MgZn<sub>2</sub>Te<sub>3</sub> [P3<sub>1</sub>]
functional: r²SCAN+rVV10
V/N: 29.9 Å³/atom

Sr<sub>2</sub>AgBi [Fm-3m]
functional: r²SCAN+rVV10
V/N: 31.7 Å³/atom